Computed values

Compound	Symmetry	Method	Result
YbAuSb	P63mc	SevenNet-l3i5 (machine-learned potential)	unit cell volume (Z = 2) 147.1 Å³
B3 AlP	-	r²SCAN	unit cell volume 164.6 Å³; number of atoms in the cell 8